First-principles data

Crystal	Symmetry	Theory	Bulk modulus [GPa]
ordered TiTa0.5Nb0.5C2	Pmmm, no. 47	PET-OMAD-S (machine-learned potential)	263
V2CCl2	P-3m1, no. 164	r²SCAN	47
ordered K0.5Li1.5S	R-3m, no. 166	MACE-MPA-0 (machine-learned potential)	27
Fe3Mn5	Cmmm, no. 65	r²SCAN	120
HfPtAu	I4mm	r²SCAN	191
BiRbSe2	R-3m, no. 166	GGA-PBEsol	35
Sc6PtS4	Cmcm, no. 63	r²SCAN	102
HfLaP2	R-3m, no. 166	r²SCAN	109
FeCoGe2O6	C2/c, no. 15	r²SCAN+U	135
TaZrS4	P2/m, no. 10	r²SCAN+rVV10	44
CdIrY4	F-43m, no. 216	r²SCAN	65
Ni3La4Sb8	I-42m, no. 121	r²SCAN+rVV10	73